Calculated properties

DFT-r2SCAN predicts that TaRu8Rh19 in P3m1 has a total spin moment per formula unit of 0.00 μB.
DFT-r2SCAN predicts that Pt$_{2}$MnSi in Cmcm has a total spin moment per formula unit of 4.21 μB.
r2SCAN+rVV10 predicts that MoSi$_{2}$O$_{7}$ in P2$_{1}$ has a total spin moment per formula unit of 0.00 μB.
DFT-HSE06 predicts that Co$_{9}$InSn$_{2}$ in P-3m1 (remark: another spin order may be lower) has a total spin moment per formula unit of 16.62 μB.
DFT-HSE06 predicts that MgCdGe$_{2}$P$_{4}$ in I-4 has a total spin moment per formula unit of 0.00 μB.
MS-B86bl gives FeO in P4$_{2}$/mmc (remark: not the ground state) a total spin moment per formula unit of 1.90 μB.
DFT-r2SCAN predicts that Cu$_{4}$Si$_{3}$ in I-4m2 has a total spin moment per formula unit of 0.00 μB.
DFT-PBE predicts that UPt3 in P63/mmc has a total spin moment per formula unit of 1.55 μB.